Simulation summary

TiNb3V8 (space group No. 156)
functional: r²SCAN
electron-phonon interaction constant λ_el-ph: 0.66
relative contribution of the three lowest phonon branches to λ: 21 %
T_c: 4.4 K
superconducting critical temperature T_c (anisotropic calculation): 4.3 K
Tc (McMillan): 4.9 K
Allen–Dynes T_c: 5.0 K

Lu4Zn5Ge6 (space group No. 36)
functional: r²SCAN
ΔH_f: -0.55 eV/atom

IrPt6Zn (space group C2/m)
functional: r²SCAN
zz component of the Zn electric-field-gradient tensor in its principal axis system: -0.29 ×10²¹ V/m²
η of the EFG at Zn: 0.15
magnitude of e²qQ/h at the Zn site: 0.858 MHz
maximum zinc nuclear quadrupole resonance (NQR) frequency: 0.256 MHz

BiInO4 (space group No. 13)
functional: r²SCAN+rVV10
magnetization M: 0.00 μB/atom

TlBaSeBr (space group R-3m)
functional: r²SCAN+rVV10 shifted to the HSE06 gap
n_⊥c (λ = 589 nm): 2.53
c-axis refractive index at 589 nm: 2.52

Hf2RhGa3 (space group No. 8)
functional: r²SCAN
average interband ε₂ between 800 and 2500 nm: 38

KLiSrBr4 (space group No. 11)
functional: r²SCAN+rVV10 shifted to the HSE06 gap
energy at which direct absorption first reaches 1 per micrometre: 5.53 eV
calculated absorption edge offset above E_g: 0.17 eV
energy at which direct absorption first reaches 10 per micrometre: 6.47 eV
direct optical absorption coefficient α at λ = 589 nm: 0.00 per μm
maximum theoretical PV efficiency for a 0.5-micrometer-thick absorber (direct absorption only): 0.0 %

PdAuNiSn2 (space group No. 156), (10-10)-plane biaxial strain: -0.5%
functional: MACE-MPA-0 (machine-learned potential)
lowest zone-center optical phonon frequency (negative if imaginary): 54.87 cm⁻¹

Ba2CaUO6 (space group No. 14), p-type transport
functional: r²SCAN with spin–orbit coupling
highest power factor normalised by the relaxation time at 300 K: 15 ×10¹⁰ W/(m K² s)
highest power factor normalised by the relaxation time at 600 K: 15 ×10¹⁰ W/(m K² s)
highest power factor normalised by the relaxation time at 900 K: 14 ×10¹⁰ W/(m K² s)

TiGeSi2O8 (space group No. 71), (001)-plane biaxial strain: +0.8%
functional: HSE06+BSE
binding energy of the first direct exciton: 0.622 eV
BSE refractive index at 589 nm: 2.100

VRhIrPt (space group No. 47)
functional: r²SCAN
L* (CIELAB colour): 87
a* value: 0.00
CIELAB b*: -1
colour coordinate C* (CIELAB): 1

V4MoS8 (space group No. 8), double counting: fixed, kelvin: 600
functional: PBEsol+DMFT at 600 K with a fixed double counting, paramagnetic
band gap of the paramagnetic state from DMFT: 0.0 eV
mass renormalisation factor within DMFT: 1.80
γ_DMFT per f.u.: 23.3 mJ/(mol K²)
long-time local moment from DMFT: 2.10 μ_B
DMFT instantaneous local magnetic moment: 2.49 μ_B

Zr3Fe2Ge4 (space group No. 12)
functional: r²SCAN
mean Bader effective charge Q_B of Zr: 1.48 e
mean Bader effective charge Q_B of Fe: -0.20 e
mean Bader effective charge Q_B of Ge: -1.01 e

SrCoMnN2 (space group No. 63)
functional: r²SCAN
volumetric mass density: 5.84 g/cm³
energy above the lowest-energy combination of other phases: 107 meV atom⁻¹
cohesion energy: 4.43 eV/atom
N(E_F): 0.39 per eV per atom

NbCoRuSi2 (space group No. 119)
functional: HSE12
remark: doubtful: the cells may be in different spin or electronic states, so their differences needn't come from the stated change; without LO-TO splitting
highest Γ-point phonon frequency: 554 cm⁻¹

ZnGa2As2 (space group No. 160)
functional: r²SCAN+rVV10
energy above the lowest-energy combination of other phases: 89 meV atom⁻¹
cohesion energy: 3.04 eV/atom
N(E_F): 0.09 per eV per atom

La2Rh3AgGe4 (space group No. 115)
functional: r²SCAN
worst-axis ρ_0λ: 29.6 ×10⁻¹⁶ Ω m²

Eu2SI2 (space group No. 166)
functional: r²SCAN+rVV10
Eu-projected spin moment magnitude from a calculation with spin-orbit coupling: 6.81 μ_B
net μ_spin (SOC): 13.96 μB per formula unit

melilite-type Ba2CoGe2O7, for T = 300 K
functional: r²SCAN+U
phonon frequency at 50% of cumulative κ_lat (grain size 100 nm): 49 cm⁻¹
phonon frequency at 90% of cumulative κ_lat (grain size 100 nm): 316 cm⁻¹

Sr4CaY3Te8 (space group No. 166)
functional: r²SCAN+rVV10
plasma energy: 3.28 eV
RMS Fermi velocity: 5.81 ×10⁵ m/s
ρ_0λ product: 28.2 ×10⁻¹⁶ Ω m²
minimum plasma energy ħω_p: 2.90 eV
max. plasma freq.: 3.46 eV
best-axis ρλ: 26.1 ×10⁻¹⁶ Ω m²

Ti2IrZn5 (space group No. 55)
functional: r²SCAN
mean Bader basin volume V_Bader of Ti: 10.3 Å³
mean Bader basin volume V_Bader of Ir: 21.9 Å³
mean Bader basin volume V_Bader of Zn: 14.7 Å³

La6NiGe2S14 (space group No. 143)
functional: r²SCAN
elastic modulus c15: -0.9 GPa

MoWGe2Si2 (space group No. 12)
functional: PBEsol
bulk modulus K: 205 GPa

LaAgIn3 (space group No. 107)
functional: PBEsol
volume: 24.8 Å³ per atom

Pd4Te3Br4 (space group P-1)
functional: r²SCAN+rVV10
rigidity modulus: 9.8 GPa
E-modulus: 25.9 GPa
Poisson's ratio: 0.32
volumetric mass density: 6.33 g/cm³
bulk modulus −V(∂P/∂V): 22.0 GPa
A^U: 2.1

V4SiC2S (space group No. 187)
functional: rSCAN
ΔH_f: -0.73 eV/atom

Ba2RhPd4Sb3 (space group P-4m2)
functional: r²SCAN
mean Bader basin volume V_Bader of Ba: 25.3 Å³
mean Bader basin volume V_Bader of Rh: 21.3 Å³
mean Bader basin volume V_Bader of Pd: 21.6 Å³
mean Bader basin volume V_Bader of Sb: 25.3 Å³

Sc2InN3 (space group I4/mmm)
functional: GW (G0W0 from HSE06)
calculated bandgap energy: 1.72 eV

InGaP2(100) [zincblende (110)]/SiGe(110) heterojunction
functional: r²SCAN+rVV10 with dielectric-dependent hybrid r²SCAN band edges
remark: not checked against measurements
VBO (film − the substrate): -0.69 eV
CBO (film − the substrate): 0.19 eV

Gd2O3 (space group No. 186)
functional: HSE06
calculated bandgap energy: 5.32 eV
measured: Gd2O3 (Ia-3): band gap 5.2 eV

YbAgSb (space group No. 62)
functional: HSE06
calculated bandgap energy: 0.00 eV

La4Ni3Bi8 (space group No. 115)
functional: r²SCAN+rVV10
L* (CIELAB colour): 73
a* value: 1
CIELAB b*: 4
colour coordinate C* (CIELAB): 4